PBEsol gives RbAlAsH [R3m] (remark: doubtful) a hole mass (harmonic mean over directions) of 0.523 m_e.
r2SCAN+rVV10 shifted to the HSE06 gap predicts that Tl4InI5 [I4/m] has a refractive index at long wavelengths of 2.45, an electronic permittivity of 6.00, a refractive index at 589 nm of 2.71, a birefringence at long wavelengths of 0.003, a birefringence at 589 nm of 0.014 and an onset of direct absorption at 1 per μm of 2.29 eV.
r2SCAN+rVV10 with HSE06 band edges gives the point defect S_{In} in SrIn2S4 [Fddd] (Wyckoff site 32h, x = 0.09, y = 0, z = 0.95) a transition level above valence band (+3/+2) of 0.43 eV, a transition level below conduction band (+3/+2) of 2.79 eV, a transition level above valence band (+2/+1) of 0.74 eV, a transition level below conduction band (+2/+1) of 2.47 eV, a transition level above valence band (0/-1) of 1.49 eV and a transition level below conduction band (0/-1) of 1.73 eV.
r2SCAN gives CeMgPd [P-62m] a resistivity times mean free path along worst axis of 23.7 ×10⁻¹⁶ Ω m² and a spin polarisation of current of -9 %.
r2SCAN predicts that Ag8Zn [I4/mmm] has a formation energy of 0.00 eV/atom.
r2SCAN+rVV10 predicts that pyrite-type PtBi2 has a unscreened plasma energy of free electrons of 3.34 eV, a lowest plasmon of 14.52 eV, a plasmonic quality −ε1/ε2 at 633 nm of 0.04, a sunlight absorbed by an opaque piece of 36 %, a daylight through a 10 nm film of 13 % and a mean interband ε2 from 800 to 2500 nm of 45.
r2SCAN gives GaAl5 [P6_3/mmc] a bulk modulus of 87 GPa.
r2SCAN predicts that a (104)-oriented surface of Zn3Al5 [P4/mmm] (Zn3Al5-terminated, with Zn3Al5 beneath) has a surface energy of 0.78 J/m2.
HSE06 gives K2Fe2NpO6 [Cm] a computed band gap of 2.05 eV.
r2SCAN gives MgIn2O4 [P4_122] a nearest neighbours (In–O) of 2.06 Å and a nearest neighbours (Mg–O) of 2.08 Å.
r2SCAN gives NaPO3 [P-1] an energy above hull of 0.0 meV/atom, a cohesive energy of 5.00 eV/atom and a density of 2.69 g/cm³. Measurements on NaPO3 (Pnma) find a density of 2.49 g/cm³.
r2SCAN gives Co4Ni15Al [P4/mmm] a states at the Fermi level of 0.93 per eV per atom.
r2SCAN+rVV10 gives the (01-2) surface of LiMoOBr2F3 [P-1] (remark: perhaps lowered by a distortion) a surface energy of 0.17 J/m2.
PBEsol predicts that the point defect V_{Ir}^{0} (site 1 of 2) in BaIr [P6_3/mmc] (32-atom cell, Ir-rich growth conditions) has a formation energy of 1.41 eV.
r2SCAN gives CoIr3 [P-6m2] a sizes of spin moments (with spin-orbit coupling, Co) of 2.12 μB.
r2SCAN predicts that Rh3Zn2 [P4/mmm] has a resistivity times mean free path along worst axis of 32.7 ×10⁻¹⁶ Ω m².
r2SCAN predicts that PuPt2In7 [I4/mmm] has a resistivity times mean free path along worst axis of 29.1 ×10⁻¹⁶ Ω m².
r2SCAN predicts that Co substituting for Pt (site 3 of 4) in Ti2Pt9Pd [P4/mmm] (1 in 18) has a lattice constant a of 3.903 Å, a lattice constant c of 11.78 Å, a mean distance from the doped site to its 12 nearest neighbours of 2.716 Å and a change in volume per atom of -0.890 %.
r2SCAN+rVV10 and r2SCAN gives La3YS6 [R-3] a mean longitudinal polar phonon of 38 meV.
r2SCAN predicts that Ti2Zn3 [I4/mmm] has a colour CIELAB (L*) of 76, a colour CIELAB (a*) of 2, a colour CIELAB (b*) of 2 and a colour CIELAB (C*) of 3.
r2SCAN + SOC predicts that CB electrons in BaIn2Te4 [Cccm] has a highest power factor over relaxation time (300 K) of 4.4 ×10¹⁰ W/(m K² s), a highest power factor over relaxation time (600 K) of 13 ×10¹⁰ W/(m K² s) and a highest power factor over relaxation time (900 K) of 23 ×10¹⁰ W/(m K² s).
r2SCAN gives WFe5Pt6 [Cmmm] a net magnetic moment of 1.34 μB/atom.
r2SCAN predicts that La3AgSnSe7 [P6_3] has a Frohlich mass (hole) of 0.74 m_e and a Frohlich mass (electron) of 0.85 m_e.
r2SCAN+rVV10 gives Ba4Ta2O9 [P63/m] a computed band gap of 4.56 eV.